DFT results

CHGNet 0.3.0 (machine-learned potential) predicts that orthorhombic LaGaO3 (Pnma) has a conventional cell volume (Z = 4) of 244.6 Å³ and a volume per atom of 12.23 Å³. r2SCAN+rVV10 predicts that Zr3Ag intermetallic (P6_3/mmc, #194) has a cell volume of 169.7 Å³ and a number of formula units Z of 2. GGA-PBEsol gives La2Pt3AuSn3Si (P1, #1) a volume of the conventional unit cell of 217.8 Å³, a number of formula units Z of 1 and a volume per atom of 21.78 Å³. r2SCAN+U predicts that CuCo(PO4)2 (P2_1/m, #11) has a conventional cell volume (24 atoms) of 285.4 Å³. GGA-PBEsol predicts that CaMgAgGa (F-43m) has a cell volume V of 330.1 Å³ and a number of atoms in the cell of 16. r2SCAN meta-GGA gives the lutetium cobalt silicide Lu3Co2Si3 (Cmcm, #63) a volume of the conventional unit cell (32 atoms) of 544.0 Å³. HSE06 hybrid DFT gives Mg3Pt6Co2Ni (C2/m) (remark: doubtful: the cell isn't fully relaxed) a conventional cell volume of 351.1 Å³ and a number of atoms in the cell of 24. r2SCAN meta-GGA gives Sr2MgMoO6 (Fm-3m) a conventional cell volume (40 atoms) of 492.4 Å³ and a volume per atom of 12.31 Å³. GGA-PBE gives OH3Cl (R3m, #160) a unit cell volume (hexagonal axes, Z = 3) of 219.5 Å³ and a volume per atom of 14.63 Å³. HSE06+D3 gives Bi2Se2S (R-3m, #166) a cell volume (hexagonal axes, 15 atoms) of 394.6 Å³. SevenNet-l3i5 (machine-learned potential) gives NaInS2 (R-3m) a conventional cell volume (hexagonal axes, Z = 3) of 259.3 Å³. GAM gives CdPbAs2 (Ama2) a volume of the conventional unit cell (Z = 8) of 1063 Å³. optB86b-vdW gives α-gallium germanium telluride a conventional cell volume (hexagonal axes, Z = 6) of 506.3 Å³. GGA-PBE predicts that W2RhAl5 intermetallic (P4/mmm, #123) has a volume of the conventional unit cell of 121.6 Å³ and a number of formula units Z of 1. r2SCAN+rVV10 gives BiVSb14Te24 (Cm, #8) a conventional cell volume of 2598 Å³ and a number of atoms in the cell of 80. r2SCAN meta-GGA gives La2Au7Zn12 intermetallic (P-3, #147) a cell volume V (Z = 1) of 389.6 Å³.